Calculated properties

compound  space group  theory  result
Rb2GeO3  Cmc21, no. 36  r2SCAN meta-GGA  total spin moment 0.00 μB per formula unit
Ta2CrS6  P-31m, no. 162  r2SCAN meta-GGA  total spin moment per formula unit 1.99 μB